Calculated properties

At the Boltzmann transport with scattering in proportion to the density of states (r2SCAN's bands fitted to HSE06's, with spin-orbit coupling) level, CdHg$_2$Te$_3$ (space group Cc) (temperature: 600, bands: hse06, doping: 19) shows a thermopower at n = 10¹⁹ cm⁻³ and T = 600 K with a scattering rate proportional to the density of states of -5 μV/K and a thermopower at 600 K for 10¹⁹ cm⁻³ hole doping with a scattering rate proportional to the density of states of -218 μV/K.